Computed values

With hybrid DFT (HSE06), we obtain for cadmium indium selenide (space group I-42m) a calculated least direct gap of 1.73 eV, a calculated band gap with spin-orbit coupling of 1.59 eV and a calculated least direct gap with spin-orbit coupling of 1.59 eV. When CdIn2Se4 (phase not stated) is measured, the band gap is 1.55 eV (298 K). When CdIn2Se4 (α, P-42m) is measured, the smallest direct gap is 1.65 eV (thermoreflectance).